Computed values

* orthorhombic magnesium cadmium telluride (MgCd₂Te₃) in Imm2: r2SCAN+rVV10 cell volume per atom 34.2 Å³/atom
* Bi4Se2S in R-3m, at 1.5 GPa: GFN1-xTB (tight binding) cell volume per atom 26.1 Å³/atom
* monoclinic calcium carbide (Ca₄C₃) in Pc: r²SCAN cell volume per atom 22.3 Å³/atom
* Ge5Si3 in Cm, -2% biaxial strain in the (010) plane: GFN1-xTB (tight binding) cell volume per atom 22.9 Å³/atom
* orthorhombic Fe-Co-Pt-Ni compound Fe₃CoPt₂Ni₂ in Pmmm, [100] axis strained uniaxially by -1.5%: MACE-MPA-0 (machine-learned potential) cell volume per atom 12.7 Å³/atom
* orthorhombic Al₃N₂P in Imm2, (001) plane strained biaxially by +1.6%: PET-OMat-S (machine-learned potential) cell volume per atom 13.5 Å³/atom
* MgZr(BO3)2 in R-3: r²SCAN cell volume per atom 9.9 Å³/atom
* cubic Mg-La-Ru compound MgLa₃Ru in Pm-3m: LDA cell volume per atom 31.6 Å³/atom